Calculated properties

* MnSi12C2 (space group Imma): PBE unit cell volume (60 atoms) 878.4 Å³
* Al4BiAsSb2 (space group R3m): mBEEF cell volume (hexagonal axes, Z = 3) 679.9 Å³
* ZnMoCl4 (space group C2/c): r2SCAN+U+rVV10 unit cell volume 599.8 Å³, number of atoms in the cell 24
* HgZnSe2 (space group P3m1): PBE unit cell volume 108.3 Å³, number of atoms in the cell 4